Computed values

RuPd2Al3 (P4/mmm) by r2SCAN meta-GGA → cell volume V 82.92 Å³, number of formula units Z 1
Ni8Mg (I4/mmm) by HISS (remark: doubtful) → unit cell volume (18 atoms) 226.8 Å³
Li3CuHgZnSnSiS8 (P1) by r2SCAN meta-GGA → volume of the conventional unit cell (16 atoms) 332.0 Å³, volume per atom 20.75 Å³
Nb2TaC3 (P-3m1) by PET-OMAD-S (machine-learned potential) → unit cell volume (6 atoms) 66.02 Å³
α-ThSi2-type lanthanum disilicide by DFT (PBE) → unit-cell volume (12 atoms) 261.3 Å³, volume per atom 21.77 Å³
RbCaSbI6 (P312) by DFT (PBEsol) → cell volume 420.8 Å³, number of atoms in the cell 9, volume per atom 46.76 Å³
Y2WIr3 (P63/mmc) by r2SCAN meta-GGA → unit cell volume (12 atoms) 219.4 Å³, volume per atom 18.28 Å³
Ag4Cd2SnGeS8 (Pm) by HSE06 hybrid DFT → unit cell volume 384.6 Å³, number of formula units Z 1